| formula | symmetry | system | method | remark | result |
|---|---|---|---|---|---|
| NaLa2PtO6 | P21/c | - | r²SCAN | - | mean Bader basin volume (Na) 7.0 Å³; mean Bader basin volume (La) 18.2 Å³; mean Bader basin volume (Pt) 11.5 Å³; mean Bader basin volume (O) 13.2 Å³ |
| MnCuP | Pnma | - | r²SCAN | - | net magnetic moment 0.00 μB/atom |
| MgZrIrCo | F-43m | - | r²SCAN | - | formation energy -0.48 eV/atom |
| Pt6CuZn5 | Immm | - | r²SCAN | - | mean Bader basin volume (Pt) 18.0 Å³; mean Bader basin volume (Cu) 10.4 Å³; mean Bader basin volume (Zn) 10.0 Å³ |
| ordered Zr0.25Ti0.75N | Cmmm | - | r²SCAN | - | share of the positive part of the expansion at 300 K that modes with a negative Grüneisen parameter cancel, by r2SCAN 0.00 %; mean linear thermal expansion at 300 K in the full quasi-harmonic approximation by r2SCAN 7.4 10⁻⁶/K |
| V4Al5 | I4/mmm | - | r²SCAN | - | absorption of a small sphere in water (400 to 700 nm) 9.7 μm²/μm³; absorption of a small sphere in water (700 to 1350 nm) 3.6 μm²/μm³ |
| SrMnBr4 | Cccm | - | r2SCAN+U+rVV10 | - | distance to the next valence band of its spin 0.04 eV |
| interface between crystalline NbZrC2 and Al2O3 | - | - | r²SCAN | a learned potential made the glass | work function of the parted electrode 3.366 eV; unrelaxed work of separation 1.312 J/m² |
| Y5Pt4 | Pnma | - | r²SCAN | - | formation energy -1.23 eV/atom |
| ordered Mg1.5Cd0.5OF3 | R-3 | - | HSE | - | calculated least direct gap 5.02 eV; calculated band gap with spin-orbit coupling 4.97 eV |
| Ca7Ge2NbN9 | P21/m | - | r²SCAN | - | electron mass (along b) 0.44 m_e; electron mass (at 15° from [10−1]) 1.2 m_e; electron mass (at 7° from [101]) 2.9 m_e |
| TlSbO3 | P6322 | 121Sb Mössbauer spectrum | r2SCAN+rVV10 | - | mean isomer shift against InSb 7.75 mm/s |
| RbCr(C2O4)2·2H2O | C2/m | - | r2SCAN + spin-orbit coupling | - | spin magnetisation 0.14 T |
| MoSi2N4 monolayer in contact with VSe2 | - | - | r2SCAN+rVV10 | - | unrelaxed work of separation 0.306 J/m²; spacing 3.38 Å; work function of the contact 5.23 eV; change of vacuum level on adding the sheet -0.171 eV |
| CdSe(100) [F-43m] covered by BaO(100) [Fm-3m] | - | - | r2SCAN+rVV10 | - | work of separation 0.745 J/m²; shortest distance across 2.18 Å; interface dipole -2.49 eV |
| C7H5I2O2Re | C2/m | - | r2SCAN+rVV10 | - | calculated least direct gap 2.19 eV; calculated band gap with spin-orbit coupling 2.04 eV |
| ordered Mg0.5Cd0.5NpO4 | Cmmm | - | r²SCAN | - | volume 13.2 Å³/atom |
| Ba4PtO6 | R-3c | - | r²SCAN | - | net magnetic moment 0.00 μB/atom |
| Pt7Sn | Fm-3m | - | r²SCAN | - | states at the Fermi level per eV per atom of its element (Pt 5d) 1.26; states at the Fermi level per eV per atom of its element (Sn 5s) 0.13; states at the Fermi level per eV per atom of its element (Sn 5p) 0.071 |
| Ca4Ag3In | R-3m | - | r²SCAN | - | absorption of a small sphere in water (400 to 700 nm) 39 μm²/μm³; absorption of a small sphere in water (700 to 1350 nm) 3.7 μm²/μm³ |
| Sc6CuGaC2 | Fm-3m | - | r²SCAN | - | formation energy -0.55 eV/atom |
| L10 MnGa | - | - | GGA-PBEsol | - | phonon-limited resistivity at 300 K along the best direction 18.98 μΩ cm; size of the mean spin polarisation of a current that phonons alone scatter 0.00 %; largest spin polarisation along any direction of a current that phonons alone scatter 0.00 % |
| HfC2 | P6/mmm | - | rMS-RPBEl | - | formation energy 0.75 eV/atom |
| ordered Hf0.75Zr0.125Ti0.125 | Amm2 | - | r²SCAN | - | states at Fermi level with spin-orbit coupling 0.69 per eV per atom; cohesive energy with spin-orbit coupling 5.77 eV/atom |
| ScSb3S6 | P21/m | - | HSE06 + spin-orbit coupling | - | undoped Seebeck coefficient (best conducting, 900 K) 32 μV/K; undoped Seebeck coefficient (second, 900 K) -568 μV/K; undoped Seebeck coefficient (third, 900 K) 282 μV/K |
| strontium hexafluorogermanate (SrGeF6) | Fm-3m | +1.2% (111) biaxial strain | r2SCAN+SOC | - | volume 18.7 Å³/atom |
| Mn6BGe2 | P-62m | neutral Mn vacancy (VMn) (13-fold site), periodic cell with 27 atoms | LDA | - | density of states within about 0.4 eV of the Fermi level 1.143 states/eV per atom; spin polarisation near the Fermi level 7.73 %; net spin moment of the cell 40.66 μB; largest spin moment on one atom 2.656 μB |
| ordered AgGaSe0.5S1.5 | C2 | neutral Ag vacancy (VAg), Ag-rich regime | r²SCAN | - | unrelaxed formation energy 1.17 eV |
| Cs3AcU2Te6 | C2/m | - | r2SCAN+rVV10 | - | field gradient Vzz (Ac) 6.86 ×10²¹ V/m²; field gradient's asymmetry (Ac) 0.09 |
| SrRu4Bi12 | Im-3 | - | r2SCAN+rVV10 | - | field gradient Vzz (Sr) 0.00 ×10²¹ V/m²; field gradient Vzz (Ru) 4.17 ×10²¹ V/m²; field gradient's asymmetry (Ru) 0.00; quadrupole coupling size (Ru) 46.4 MHz; highest NQR line (Ru) 13.9 MHz; field gradient Vzz (Bi) -44.8 ×10²¹ V/m² |
| Mn2RhPt | I4/mmm | - | GGA-PBEsol | - | phonon-limited resistivity at 300 K 24.0 μΩ cm |
| C8H16Cl2O2Pt | C2/c | - | r2SCAN+rVV10 | - | mean Bader basin volume (Pt) 22.1 Å³; mean Bader basin volume (H) 6.5 Å³; mean Bader basin volume (C) 9.1 Å³; mean Bader basin volume (O) 13.8 Å³; mean Bader basin volume (Cl) 31.4 Å³ |